First-principles data

CdSrPF (P4/nmm) was studied in r²SCAN, where its electron occupation of the 4d subshell per cadmium atom equals 10, its centre of gravity of the occupied Cd 4d states with respect to the top of the valence band equals -8.83 eV, its electron occupation of the 3p subshell per phosphorus atom equals 4.7, its centre of gravity of the occupied P 3p states with respect to the top of the valence band equals -2.04 eV, its electron occupation of the 2p subshell per fluorine atom equals 5.8 and its centre of gravity of the occupied F 2p states with respect to the top of the valence band equals -5.84 eV.

Within r²SCAN+U, FeNiMg14O16 (P4/mmm) is found to have an electron occupation of the 3d subshell per nickel atom of 8.2, a centre of gravity of the occupied Ni 3d states with respect to the top of the valence band of -3.90 eV, an electron occupation of the 3d subshell per iron atom of 6.2, a centre of gravity of the occupied Fe 3d states with respect to the top of the valence band of -3.36 eV, an electron occupation of the 2p subshell per oxygen atom of 5.5 and a centre of gravity of the occupied O 2p states with respect to the top of the valence band of -3.84 eV.

HgPdGd (P-62m) was studied in r²SCAN, where its electron occupation of the 5d subshell per gadolinium atom equals 2.2, its normalized first moment of the occupied Gd 5d projected density of states about EF equals -2.43 eV, its electron occupation of the 4f subshell per gadolinium atom equals 7.1, its normalized first moment of the occupied Gd 4f projected density of states about EF equals -5.73 eV, its electron occupation of the 4d subshell per palladium atom equals 9.4 and its normalized first moment of the occupied Pd 4d projected density of states about EF equals -3.15 eV.

Within r²SCAN, BaSrBiNbO6 (P222) is found to have an electron occupation of the 4d subshell per niobium atom of 2.6, a centre of gravity of the occupied Nb 4d states with respect to the top of the valence band of -4.38 eV, an electron occupation of the 2p subshell per oxygen atom of 5.1 and a centre of gravity of the occupied O 2p states with respect to the top of the valence band of -2.90 eV.

Within r²SCAN, SnIn2Ca8 (C2/m) is found to have an electron occupation of the 5p subshell per tin atom of 4.4 and a normalized first moment of the occupied Sn 5p projected density of states about EF of -2.00 eV.

Within r²SCAN, Sn2Ir2Sc (Pmmn) is found to have an electron occupation of the 3d subshell per scandium atom of 1.8, a normalized first moment of the occupied Sc 3d projected density of states about EF of -2.64 eV, an electron occupation of the 5d subshell per iridium atom of 8.2, a normalized first moment of the occupied Ir 5d projected density of states about EF of -2.93 eV, an electron occupation of the 5s subshell per tin atom of 1.4 and a normalized first moment of the occupied Sn 5s projected density of states about EF of -8.13 eV.

Bi3Pd12La (P4/mmm) was studied in r²SCAN, where its electron occupation of the 5d subshell per lanthanum atom equals 2.2, its normalized first moment of the occupied La 5d projected density of states about EF equals -3.15 eV, its electron occupation of the 4f subshell per lanthanum atom equals 0.3, its normalized first moment of the occupied La 4f projected density of states about EF equals -2.56 eV, its electron occupation of the 4d subshell per palladium atom equals 9.3 and its normalized first moment of the occupied Pd 4d projected density of states about EF equals -2.86 eV.

Within r²SCAN, Mo5Si3 (P63/mcm) is found to have an electron occupation of the 4d subshell per molybdenum atom of 5.4, a normalized first moment of the occupied Mo 4d projected density of states about EF of -2.90 eV, an electron occupation of the 3p subshell per silicon atom of 2.7 and a normalized first moment of the occupied Si 3p projected density of states about EF of -4.30 eV.

Within r²SCAN, Rh4Sr2SbAs3 (P-4m2) is found to have an electron occupation of the 4d subshell per rhodium atom of 8.5, a normalized first moment of the occupied Rh 4d projected density of states about EF of -2.72 eV, an electron occupation of the 5s subshell per antimony atom of 1.6, a normalized first moment of the occupied Sb 5s projected density of states about EF of -10.10 eV, an electron occupation of the 5p subshell per antimony atom of 3.4 and a normalized first moment of the occupied Sb 5p projected density of states about EF of -3.95 eV.

Within r²SCAN+U, BaNdCo2O5 (P4/mmm) is found to have an electron occupation of the 5p subshell per barium atom of 5.9, a normalized first moment of the occupied Ba 5p projected density of states about EF of -11.24 eV, an electron occupation of the 5d subshell per neodymium atom of 1.3, a normalized first moment of the occupied Nd 5d projected density of states about EF of -3.40 eV, an electron occupation of the 3d subshell per cobalt atom of 7.1 and a normalized first moment of the occupied Co 3d projected density of states about EF of -3.27 eV.

Within r²SCAN+rVV10, CeNpAsO (P21) is found to have an electron occupation of the 5f subshell per neptunium atom of 4.1, a normalized first moment of the occupied Np 5f projected density of states about EF of -1.15 eV, an electron occupation of the 4s subshell per arsenic atom of 1.4, a normalized first moment of the occupied As 4s projected density of states about EF of -10.63 eV, an electron occupation of the 4p subshell per arsenic atom of 3.7 and a normalized first moment of the occupied As 4p projected density of states about EF of -2.68 eV.

Ba2Mg2As2O (P63/mmc) was studied in r²SCAN+rVV10, where its electron occupation of the 2p subshell per oxygen atom equals 5.4 and its centre of gravity of the occupied O 2p states with respect to the top of the valence band equals -2.95 eV.

Within r²SCAN, RhBaGe3 (I4mm) is found to have an electron occupation of the 5p subshell per barium atom of 5.9, a normalized first moment of the occupied Ba 5p projected density of states about EF of -13.08 eV, an electron occupation of the 4d subshell per rhodium atom of 8.5, a normalized first moment of the occupied Rh 4d projected density of states about EF of -2.51 eV, an electron occupation of the 4s subshell per germanium atom of 1.6 and a normalized first moment of the occupied Ge 4s projected density of states about EF of -8.15 eV.

Within r²SCAN+rVV10, Ce2PbRb2S6 (C2/m) is found to have an electron occupation of the 4p subshell per rubidium atom of 6.0, a centre of gravity of the occupied Rb 4p states with respect to the top of the valence band of -10.16 eV, an electron occupation of the 6s subshell per lead atom of 1.9, a centre of gravity of the occupied Pb 6s states with respect to the top of the valence band of -6.07 eV, an electron occupation of the 6p subshell per lead atom of 1.5 and an electron occupation of the 5d subshell per cerium atom of 2.1.

Within r²SCAN+rVV10, K3Sr2UTe6 (C2/m) is found to have an electron occupation of the 3p subshell per potassium atom of 6.0, a centre of gravity of the occupied K 3p states with respect to the top of the valence band of -13.26 eV, an electron occupation of the 6d subshell per uranium atom of 2.6, an electron occupation of the 5f subshell per uranium atom of 2.9, a centre of gravity of the occupied U 5f states with respect to the top of the valence band of -0.44 eV and an electron occupation of the 5s subshell per tellurium atom of 1.8.

Zn3Tm (Pnma) was studied in r²SCAN, where its electron occupation of the 5d subshell per thulium atom equals 2.9, its normalized first moment of the occupied Tm 5d projected density of states about EF equals -2.14 eV, its electron occupation of the 3d subshell per zinc atom equals 9.9 and its normalized first moment of the occupied Zn 3d projected density of states about EF equals -7.38 eV.

La2Zn2O5 (Pnma) was studied in r²SCAN, where its electron occupation of the 5d subshell per lanthanum atom equals 1.2, its centre of gravity of the occupied La 5d states with respect to the top of the valence band equals -3.77 eV, its electron occupation of the 4f subshell per lanthanum atom equals 0.2, its centre of gravity of the occupied La 4f states with respect to the top of the valence band equals -2.75 eV, its electron occupation of the 3d subshell per zinc atom equals 9.9 and its centre of gravity of the occupied Zn 3d states with respect to the top of the valence band equals -5.72 eV.

Sn4IrLi (I4/mcm) was studied in r²SCAN, where its electron occupation of the 5d subshell per iridium atom equals 8.2, its normalized first moment of the occupied Ir 5d projected density of states about EF equals -3.37 eV, its electron occupation of the 5s subshell per tin atom equals 1.5, its normalized first moment of the occupied Sn 5s projected density of states about EF equals -7.54 eV, its electron occupation of the 5p subshell per tin atom equals 2.6 and its normalized first moment of the occupied Sn 5p projected density of states about EF equals -3.77 eV.

SnScKBr6 (P-31c) was studied in r²SCAN+rVV10, where its electron occupation of the 4p subshell per bromine atom equals 5.5 and its centre of gravity of the occupied Br 4p states with respect to the top of the valence band equals -2.18 eV.

InAg2BS4 (I-4) was studied in r²SCAN, where its electron occupation of the 3p subshell per sulfur atom equals 4.6 and its centre of gravity of the occupied S 3p states with respect to the top of the valence band equals -3.36 eV.

CsHSeO4 (P21/c) was studied in r²SCAN, where its electron occupation of the 2p subshell per oxygen atom equals 4.9 and its centre of gravity of the occupied O 2p states with respect to the top of the valence band equals -1.96 eV.

YZrAl4 (F-43m) was studied in r²SCAN, where its electron occupation of the 4d subshell per yttrium atom equals 2.3, its normalized first moment of the occupied Y 4d projected density of states about EF equals -2.04 eV, its electron occupation of the 4d subshell per zirconium atom equals 3.1, its normalized first moment of the occupied Zr 4d projected density of states about EF equals -1.57 eV, its electron occupation of the 3p subshell per aluminum atom equals 2.3 and its normalized first moment of the occupied Al 3p projected density of states about EF equals -3.40 eV.

Sn2Ga2Ca2O9 (Pbcn) was studied in r²SCAN, where its electron occupation of the 4s subshell per gallium atom equals 0.5, its centre of gravity of the occupied Ga 4s states with respect to the top of the valence band equals -5.32 eV, its electron occupation of the 4p subshell per gallium atom equals 0.8, its centre of gravity of the occupied Ga 4p states with respect to the top of the valence band equals -3.03 eV, its electron occupation of the 5s subshell per tin atom equals 0.7 and its centre of gravity of the occupied Sn 5s states with respect to the top of the valence band equals -6.03 eV.

Cr3KSe3 (P63/m) was studied in r²SCAN, where its electron occupation of the 3p subshell per potassium atom equals 6.0, its centre of gravity of the occupied K 3p states with respect to the top of the valence band equals -14.34 eV, its electron occupation of the 3d subshell per chromium atom equals 4.9, its centre of gravity of the occupied Cr 3d states with respect to the top of the valence band equals -1.64 eV, its electron occupation of the 4p subshell per selenium atom equals 4.8 and its centre of gravity of the occupied Se 4p states with respect to the top of the valence band equals -3.17 eV.